Computed values

GGA-PBE predicts that brucite MgO₂H₂ [P-3m1, #164] (remark: of the electrons alone, at long wavelengths) has a refractive index of 1.61 and a birefringence of 0.00788. Experimentally, it has a refractive index of 1.58 (brucite, at 589 nm) and a size of the birefringence of 0.02 (brucite, single crystal, at 589 nm).